crystal; symmetry; case; theory; result
cubic Laves phase erbium dialuminide; -; (110) face, ErAl-terminated, with Al beneath and, on the other side, Al-terminated, with ErAl beneath; r2SCAN; "mean surface energy 1.55 J/m²; mean tensile surface stress averaged over directions 0.9 N/m"
lanthanum indium telluride (La3InTe6); Cmc21; (111) face, La-terminated, with Te beneath and, on the other side, Te-terminated, with In beneath; r²SCAN+rVV10; "mean surface energy 0.57 J/m²; empty surface states below conduction bottom 0.33 eV; mean tensile surface stress averaged over directions 0.3 N/m"
γ-Nb4N3; I4/mmm; (001) surface, ending in Nb2N over Nb and, on the other side, ending in Nb over 2 N; r2SCAN; "mean surface energy 1.82 J/m²; mean tensile surface stress averaged over directions 5.6 N/m"
silver palladium gold fluoride (AgPdAuF6); P42nm; (101) face, AgF-terminated, with F beneath and, on the other side, AuF-terminated, with F beneath; r2SCAN; "mean surface energy 0.14 J/m²; mean tensile surface stress averaged over directions 0.3 N/m"